[r2SCAN+rVV10 with HSE06 band edges] kesterite AgCuZnSnSe₄, Ni_{Sn} center (remark: further charges may be stable): unpaired electrons (charge 0) = 0.00, unpaired electrons (charge -1) = 3
[r2SCAN with HSE06 band edges] Cd1 Cu2 Ge1 S1 Se3 (Cm), Sb_{Ge} center: unpaired electrons (charge +1) = 0.00, unpaired electrons (charge 0) = 1
[r2SCAN+rVV10 with HSE06 band edges] magnesium telluride (F4̄3m), Cu_{Mg} center: unpaired electrons (charge +1) = 0.00, unpaired electrons (charge 0) = 1, unpaired electrons (charge -1) = 0.00
[r2SCAN with HSE06 band edges] LN-type zinc metastannate, Oᵢ center: unpaired electrons (charge +1) = 1, unpaired electrons (charge 0) = 0.00, unpaired electrons (charge -2) = 0.00
[r2SCAN+rVV10 with HSE06 band edges] CuAu-ordered Ga2SbAs (P-4m2), interstitial Sb: unpaired electrons (charge +1) = 0.00, unpaired electrons (charge 0) = 1, unpaired electrons (charge -1) = 0.00
[r2SCAN with HSE06 band edges] N3 Sc1 W1 (P2₁/m), Mg_{Sc} center (remark: further charges may be stable): unpaired electrons (charge 0) = 1, unpaired electrons (charge -1) = 0.00
[r2SCAN with HSE06 band edges] La1 Nb7 O12 (P2₁/c), V_{Nb} center, site 4e at 0.16 0.13 0.62: unpaired electrons (charge -1) = 2, unpaired electrons (charge -2) = 1, unpaired electrons (charge -3) = 0.00
[r2SCAN with HSE06 band edges] As1 P1 Sn1 Zn1 (I2₁2₁2₁), V_{As} center (remark: further charges may be stable): unpaired electrons (charge 0) = 1, unpaired electrons (charge -1) = 0.00
[r2SCAN with HSE06 band edges] Ca3 Mg1 O4 (Cmmm), Al_{Mg} center: unpaired electrons (charge +1) = 0.00, unpaired electrons (charge 0) = 1, unpaired electrons (charge -1) = 0.00
[r2SCAN with HSE06 band edges] MgZrIrIn (F-43m), Ir vacancy: unpaired electrons (charge +1) = 0.00, unpaired electrons (charge 0) = 1, unpaired electrons (charge -1) = 0.00
[r2SCAN with HSE06 band edges] MgB12C2 (Imma), C vacancy (remark: further charges may be stable): unpaired electrons (charge +1) = 1, unpaired electrons (charge 0) = 0.00, unpaired electrons (charge -1) = 1, unpaired electrons (charge -2) = 0.00
[r2SCAN with HSE06 band edges] La2 O6 Pd1 Zn1 (P2₁/c), Pd_{La} center: unpaired electrons (charge +1) = 0.00, unpaired electrons (charge 0) = 1, unpaired electrons (charge -1) = 0.00
[r2SCAN with HSE06 band edges] La3 N1 O1 S2 (C2/m), C_{O} center (remark: further charges may be stable): unpaired electrons (charge +4) = 0.00, unpaired electrons (charge +2) = 0.00, unpaired electrons (charge +1) = 1, unpaired electrons (charge -1) = 1, unpaired electrons (charge -2) = 0.00
[r2SCAN with HSE06 band edges] Be2GeSiAs4 (I-4), As vacancy: unpaired electrons (charge +1) = 0.00, unpaired electrons (charge 0) = 1, unpaired electrons (charge -1) = 0.00
[r2SCAN with HSE06 band edges] Ba2 O8 Si2 Ti1 (P4bm), N_{O} center, site 2b at 0.5 0 0.37: unpaired electrons (charge +1) = 2, unpaired electrons (charge 0) = 1, unpaired electrons (charge -1) = 0.00
[r2SCAN with HSE06 band edges] Ba3AlF9 (Pnma), Y on Ba's site, site 4c at 0.17 0.25 0.54 (remark: further charges may be stable): unpaired electrons (charge +1) = 0.00, unpaired electrons (charge -1) = 0.00, unpaired electrons (charge -2) = 1
[r2SCAN with HSE06 band edges] NdBi2O4I (P4/mmm), N on O's site: unpaired electrons (charge +2) = 1, unpaired electrons (charge +1) = 0.00, unpaired electrons (charge 0) = 1, unpaired electrons (charge -1) = 0.00
[r2SCAN with HSE06 band edges] Ba4 Hf3 O10 (I4/mmm), V_{O} center, site 4e at 0 0 0.07 (remark: further charges may be stable): unpaired electrons (charge +2) = 0.00, unpaired electrons (charge +1) = 1, unpaired electrons (charge 0) = 0.00
[r2SCAN with HSE06 band edges] tetragonal BaTiO3 (P4mm), Fe on Ti's site (remark: further charges may be stable; By its imaginary polar vibration the perfect crystal would distort at 0 K, and these numbers are for the undistorted form): unpaired electrons (charge +1) = 3, unpaired electrons (charge -1) = 5, unpaired electrons (charge -2) = 4
[r2SCAN with HSE06 band edges] boron nitride (F4̄3m), B_{N} center: unpaired electrons (charge +2) = 0.00, unpaired electrons (charge +1) = 1, unpaired electrons (charge 0) = 0.00, unpaired electrons (charge -1) = 1, unpaired electrons (charge -2) = 0.00
[r2SCAN+rVV10 with HSE06 band edges] Ba1 S3 Sn1 (Pnma), Al_{Sn} center: unpaired electrons (charge +1) = 0.00, unpaired electrons (charge 0) = 1, unpaired electrons (charge -1) = 0.00
[r2SCAN with HSE06 band edges] Ag2 Ge1 Mg1 O4 (I4̄), Mg_{Ge} center: unpaired electrons (charge 0) = 2, unpaired electrons (charge -1) = 1, unpaired electrons (charge -2) = 0.00
[r2SCAN+rVV10 with HSE06 band edges] stannite Cu₂HgSnTe₄, Co_{Sn} center: unpaired electrons (charge -1) = 4, unpaired electrons (charge -2) = 3
[r2SCAN with HSE06 band edges] alpha-zinc pyrovanadate (C2/c), Si_{V} center: unpaired electrons (charge +2) = 1, unpaired electrons (charge +1) = 0.00, unpaired electrons (charge 0) = 1, unpaired electrons (charge -1) = 0.00